Task: estimate the DFT-HSE06 result for the complex formed by a substitutional C impurity and a substitutional C impurity in silicon.
Answer: net spin moment (charge -1) 1 μB and net spin moment (charge -2) 0 μB

Q: What does DFT-HSE06 give for the complex formed by Sr incorporated on the Zr sublattice and a vacancy on the O sublattice in monoclinic zirconium dioxide in P2_1/c, no. 14?
A: The net spin moment (charge 0) is 0 μB, the net spin moment (charge -1) is 1 μB and the net spin moment (charge -2) is 0 μB.

Q: What does DFT-HSE06 give for the complex formed by Ca incorporated on the Hf sublattice and Ca incorporated on the Hf sublattice in monoclinic hafnia in P2_1/c, no. 14?
A: The net spin moment (charge -4) is 0 μB.